Simulation summary

PBEsol+DMFT gives CrNi3S4 (P-43m) a linear specific heat coefficient γ of 39.576 mJ/(mol K²).

PBEsol+DMFT gives YRhIn2 (Cmcm) (-0.8% biaxial strain in the (100) plane) a linear specific heat coefficient γ of 6.612 mJ/(mol K²).

PBEsol+DMFT gives Cu2AgNi3O6 (C2/m) a linear specific heat coefficient γ of 22.25 mJ/(mol K²).

PBEsol+DMFT predicts that hexagonal Cr3N (P6_322) has a linear specific heat coefficient γ of 12.864 mJ/(mol K²).

PBEsol+DMFT predicts that monoclinic LuMoO4 (C2/c) has a linear specific heat coefficient γ of 40.302 mJ/(mol K²).

PBEsol+DMFT gives tetragonal Co2AgSn (P4/mmm) a linear specific heat coefficient γ of 45.16 mJ/(mol K²).

PBEsol+DMFT gives hexagonal Cr5Ge3C (P6_3/mcm) (-3.6% uniaxial deformation along [0001], cell otherwise fixed) a linear specific heat coefficient γ of 38.925 mJ/(mol K²).

PBEsol+DMFT predicts that orthorhombic TaCoIrAl (Pmmm) (constrained to the TaRuIrAl lattice) has a linear specific heat coefficient γ of 20.216 mJ/(mol K²).